First-principles data

With r2SCAN+U, we obtain for monoclinic VTaAm₂O₆ [P2₁/c, no. 14] a formation energy of -3.1 eV/atom.
With r2SCAN, we obtain for PrBi2O4Br [P4/mmm] a formation energy of -2.1 eV/atom.
With vdW-DF-C09, we obtain for tetragonal Au₅MgAs [P4/mmm, no. 123] a formation energy of -0.1 eV/atom.
With r2SCAN, we obtain for tetragonal In₂AgAsSe₂ [I4̄m2, no. 119] a formation energy of -0.5 eV/atom.